DFT results

Within DFT-r2SCAN, Pd4ZnAl3 [R-3m] is found to have an unscreened Drude plasma energy of 7.78 eV, a smallest principal value of unscreened ħω_p of 7.29 eV, a lowest plasmon energy of 17.41 eV, a plasmonic quality factor −ε1/ε2 at 633 nm of 4.2, a fraction of incident sunlight absorbed by an opaque specimen of 23 % and a visible light transmission (VLT) through a 10 nm film of 68 %. Within r2SCAN+rVV10, BaI2(101) with an AgScSe2(10-12) overlayer is found to have a work of separation of 0.468 J m-2, a closest atomic contact across the interface of 2.72 Å and a potential step due to the interface dipole of 0.259 eV.